Simulation summary

- ScSe (scandium selenide) [P63/mmc]: r²SCAN unit cell volume 82.54 Å³, number of formula units Z 2, volume per atom 20.63 Å³
- Rh2Pd3Pt2 intermetallic [P-1]: r²SCAN unit cell volume 103.7 Å³, number of atoms in the cell 7
- Y2BeSi2 [Pmm2]: r²SCAN unit cell volume (20 atoms) 385.2 Å³
- CdZn4S5 [R3m]: PBE unit cell volume (hexagonal axes, 30 atoms) 630.6 Å³
- LaTi2SnC (lanthanum titanium tin carbide) [P4/mmm]: HSE06 unit cell volume (Z = 1) 101.6 Å³
- SrSnF6 (strontium tin fluoride) [R-3m]: PBEsol+U unit cell volume (hexagonal axes, 24 atoms) 330.1 Å³, volume per atom 13.76 Å³
- Zr6N5 (zirconium nitride) [C2/m]: r²SCAN unit cell volume 290.6 Å³, number of formula units Z 2
- Si5C3 [P-4m2]: WC unit cell volume 105.4 Å³, number of atoms in the cell 8, volume per atom 13.17 Å³
- CoNiAs2 (cobalt nickel arsenide) [P-3m1]: PBE unit cell volume 56.87 Å³, number of formula units Z 1, volume per atom 14.22 Å³
- PAsO4 [Pnma]: r2SCAN+D3(BJ) unit cell volume 297.5 Å³, number of formula units Z 4
- Ni2Rh13 intermetallic [P-1]: r²SCAN unit cell volume 200.9 Å³, number of formula units Z 1
- La3BiO6 (lanthanum bismuth oxide) [Cmcm]: r²SCAN unit cell volume 708.8 Å³, number of atoms in the cell 40, volume per atom 17.72 Å³
- Sc4CoPd2Zn intermetallic [R-3m]: PBEsol unit cell volume (hexagonal axes, 24 atoms) 405.2 Å³
- ScGaN2 (scandium gallium nitride) [P3m1]: PBE unit cell volume 52.70 Å³, number of formula units Z 1, volume per atom 13.18 Å³
- Ba2PbHfO6 (barium lead hafnium oxide) [P4/mmm]: PBE unit cell volume (Z = 1) 155.5 Å³
- Cs2Na2STe [P4mm]: PBEsol unit cell volume 204.7 Å³, number of atoms in the cell 6
- Zn4CdS4Se [Cm]: Stillinger-Weber (force field) unit cell volume 429.2 Å³, number of formula units Z 2
- Ac2NiMnO6 (actinium nickel manganese oxide) [P4/mmm]: r2SCAN+U unit cell volume 121.4 Å³, number of atoms in the cell 10, volume per atom 12.14 Å³
- BaPt5 intermetallic [P6/mmm]: PBE unit cell volume (Z = 1) 118.4 Å³
- PuZn2 intermetallic [Fd-3m]: PET-OMat-S (machine-learned potential) unit cell volume (24 atoms) 455.7 Å³
- Mn2Fe3Ni3 intermetallic [P4mm]: MACE-MPA-0 (machine-learned potential) unit cell volume 92.86 Å³, number of formula units Z 1, volume per atom 11.61 Å³
- Cs2AgPdCl5 (cesium silver palladium chloride) [P4/mmm]: r2SCAN+rVV10 unit cell volume (9 atoms) 261.0 Å³
- Sb7PS12 [Pm]: r2SCAN+D3(BJ) unit cell volume (20 atoms) 480.1 Å³, volume per atom 24.01 Å³
- CaBiS2Br [C2/m]: r2SCAN+D3(BJ) unit cell volume 538.6 Å³, number of formula units Z 4
- TiWCN [R3m]: PBEsol unit cell volume (hexagonal axes) 118.5 Å³, number of formula units Z 3, volume per atom 9.878 Å³
- Pb6Mg2Ge11O30 [R-3]: r2SCAN+rVV10 unit cell volume (hexagonal axes) 2015 Å³, number of formula units Z 3
- CoPtNiAl [R3m]: PBEsol unit cell volume (hexagonal axes) 151.0 Å³, number of atoms in the cell 12, volume per atom 12.59 Å³
- D019 Ti3Sn: PBEsol unit cell volume (8 atoms) 138.8 Å³
- Cu3HfTa6O19 (copper hafnium tantalum oxide) [P63/m]: r²SCAN unit cell volume 688.5 Å³, number of formula units Z 2, volume per atom 11.87 Å³
- Ta3Al2C (tantalum aluminum carbide) [P4132]: r²SCAN unit cell volume (Z = 4) 351.6 Å³
- BaHgBr2 (barium mercury bromide) [Fm-3m]: r2SCAN+rVV10 unit cell volume 500.5 Å³, number of atoms in the cell 16
- Mg2SbAsTe4Br2 [Cm]: AM05 unit cell volume 624.5 Å³, number of atoms in the cell 20